(112) TmNi2B2C surface (I4/mmm), B termination above TmNi2C / DFT-r2SCAN / E_surf: 1.77 J/m^2